{"formula": "Fm-3m Al(111) on R-3m MgAl2Se4(0001)", "xc": "r²SCAN+rVV10 with HSE06 band edges", "remark": "this method failed a lab check: a barrier's change between two metals on one substrate", "electron Schottky barrier [eV]": 0.55, "hole Schottky barrier [eV]": 1.41}
{"formula": "TiNi₃ contact to ZnTe(001)", "xc": "r²SCAN with HSE06 band edges", "remark": "this method failed its lab check", "electron Schottky barrier [eV]": 1.32, "hole Schottky barrier [eV]": 0.63}